DFT results

Task: estimate the LDA result for Cu2CdSnSeTe3 (Cm).
Answer: density of electronic states g(E) within roughly 0.2 eV on either side of the Fermi level 0.057 states/eV per atom

Q: What does r²SCAN with HSE06 band edges give for interstitial O in wolframite-type MgWO4 (P2/c)?
A: The trap level Et − Ev (+/2+) is 0.84 eV, the trap depth Ec − Et (+/2+) is 4.00 eV, the trap level Et − Ev (0/+) is 1.47 eV, the trap depth Ec − Et (0/+) is 3.37 eV, the trap level Et − Ev (2-/0) is 3.40 eV and the trap depth Ec − Et (2-/0) is 1.45 eV.

Task: estimate the r2SCAN result for K₃SbO₃ (P2₁3) (remark: signs depend on the cell's orientation).
Answer: e14 0.07 C/m2

Task: estimate the HSE06 result for orthorhombic K₂Cd₂(SO₄)₃.
Answer: calculated lowest direct bandgap 5.90 eV and calculated band gap with SOC 5.90 eV

Q: What does r²SCAN with HSE06 band edges give for Mg-site Li (Li(Mg)) in Mg₂GaSbN₄ (Pmn2₁) (remark: further charges may be stable)?
A: The 300 K emission peak width (FWHM) for capture of a CBM electron by the 0 charge state is 0.45 eV.

Q: What does HSE06+SOC give for Sr₂ZnAs₂ (Cmc2₁)?
A: The intrinsic Seebeck coefficient at 600 K with DOS scattering is -882 μV K⁻¹ and the intrinsic Seebeck coefficient at 900 K with DOS scattering is -592 μV K⁻¹.

Q: What does r2SCAN give for Y₅ON₄ (Immm)?
A: The rigidity modulus is 123 GPa, the Young's modulus is 296 GPa, the ν is 0.21, the mass density is 5.93 g/cc, the bulk modulus under hydrostatic loading is 168 GPa and the AU is 0.00.

Q: What does PBEsol+SOC give for Hf2PSe2 (R-3m)?
A: The bulk resistivity at room temperature is 39 μΩ-cm.

Q: What does r2SCAN give for Sc₃ZrO (P4/mmm)?
A: The ratio of the second-largest to the largest principal plasma energy is 0.87, the flat-surface absorptance averaged over the solar spectrum is 48 %, the visible light transmittance of a film 10 nm thick is 35 %, the Q_LSP (−ε′/ε″) at 633 nm is 0.14, the power reflection coefficient at 633 nm is 52 % and the difference in reflectivity between polarization directions at a wavelength of 633 nm is 8 points.

Task: estimate the r²SCAN with HSE06 band edges result for O-site N (N(O)) in KNaLaNbO₅ (P4/nmm) (Wyckoff position 2c at (0.25, 0.25, 0.97)).
Answer: unpaired-spin count for q = +2 1, unpaired-spin count for q = +1 0.00, unpaired-spin count for q = 0 1 and unpaired-spin count for q = -1 0.00

Q: What does HSE06+D3 give for C2Cl4N3P (Cmcm)?
A: The maximum distance from N to its first-shell neighbors is 1.332 Å.

Task: estimate the r2SCAN result for Sr2AgCuF8 (P-1).
Answer: B/G 1.94, vl 4.27 km s⁻¹, transverse sound velocity 2.36 km s⁻¹, average acoustic velocity 2.63 km s⁻¹, Debye temperature TD 317 K and amorphous limit of the lattice thermal conductivity 0.82 W/mK

Task: estimate the MS-PBEl result for a neutral H interstitial (Hᵢ) in Mg₂IrAl₃ (R3̄m) (pure-element reservoirs, 24-atom supercell) (remark: doubtful: it includes the strain energy of another functional's geometry).
Answer: defect formation enthalpy ΔHf 0.5 eV

Task: estimate the r2SCAN result for WNiPt (Imm2).
Answer: rigidity modulus 126 GPa, Young's modulus 331 GPa, ν 0.31, mass density 17.6 g/cc, bulk modulus under hydrostatic loading 297 GPa and AU 0.89

Task: estimate the r2SCAN result for TbRu2Ge2 (I4/mmm).
Answer: reflectance at a wavelength of 450 nm 41 %, reflectance at a wavelength of 550 nm 44 %, reflectance at a wavelength of 633 nm 47 % and reflectance at a wavelength of 650 nm 47 %

Task: estimate the r2SCAN result for Pb4SeS2Te (Cmmm) (remark: doubtful: the cell and its end members may not have kept one structure).
Answer: energy of mixing ΔE_mix (reference states: Pb₄Se₃Te and Pb₄S₃Te, both in space group Cmmm) 19.09 meV per atom

Q: What does r²SCAN with HSE06 band edges give for In-site W (W(In)) in c-indium oxide (24d: 0.28, 0, 0.25) (remark: further charges may be stable; Its formation energy is below zero at every Fermi level, so either the crystal takes up this defect in bulk, or a competing phase that would limit it isn't listed)?
A: The unpaired-spin count for q = +3 is 0.00 and the unpaired-spin count for q = +2 is 1.

Task: estimate the r²SCAN+rVV10 result for In2(O2)F6 (Fmmm).
Answer: m*e (∥ layers) 0.58 m₀, electron DOS effective mass 0.62 m₀, Nc at room temperature 1.2e+19 cm⁻³, energy of the next same-spin conduction band above the lowest conduction band 0.34 eV, separation between Ec↑ and Ec↓ 0.03 eV and hole DOS mass mdh 23 m₀

Task: estimate the r2SCAN result for Ti₂MoIr (Fm3̄m).
Answer: reflectance at a wavelength of 450 nm 57 %, reflectance at a wavelength of 550 nm 59 %, reflectance at a wavelength of 633 nm 62 % and reflectance at a wavelength of 650 nm 60 %

Q: What does r2SCAN give for Sr₂ZnIn₃ (Pmm2)?
A: The imaginary part of the interband dielectric function at 0.5 eV is 25, the imaginary part of the interband dielectric function at 0.75 eV is 16, the imaginary part of the interband dielectric function at 1 eV is 10, the imaginary part of the interband dielectric function at 1.25 eV is 18, the imaginary part of the interband dielectric function at 1.5 eV is 23 and the imaginary part of the interband dielectric function at 2 eV is 16.

Q: What does PET-OMAD-S (machine-learned potential) give for HgGaSe₂ (R3̄m)?
A: The lowest optical-branch frequency at the BZ center (negative for an imaginary mode) is 65.36 cm⁻¹.

Task: estimate the r²SCAN+rVV10 result for Cs3Pb2Cl4F3 (Imm2).
Answer: E above hull 71 meV per atom, E_coh 3.64 eV per atom, mass density 4.50 g/cc and E_form (SOC) -2.218 eV per atom

Q: What does r2SCAN give for BaMg₃(CO₃)₄ (R32)?
A: The barium 5p occupation number per atom is 5.9, the barycentre of the filled part of the Ba 5p band referenced to the valence band edge Ev is -10.47 eV, the carbon 2p occupation number per atom is 1.4, the barycentre of the filled part of the C 2p band referenced to the valence band edge Ev is -6.21 eV, the oxygen 2p occupation number per atom is 4.9 and the barycentre of the filled part of the O 2p band referenced to the valence band edge Ev is -3.41 eV.

Q: What does r²SCAN+rVV10 with HSE06 band edges give for cubic GaAs(110) grown on cubic ZnGa₂O₄(110)?
A: The valence band offset of the film with respect to the substrate is 3.33 eV and the conduction band offset of the film with respect to the substrate is 0.22 eV.